cubic Ca₂Al₃O₆ (calcium aluminum oxide) (I4̄3m), gap: G0W0 | the Bethe-Salpeter equation (on r2SCAN's bands, from G0W0's gap) | calculated excitation energy of the lowest bright exciton (using the G0W0 quasiparticle gap) 2.06 eV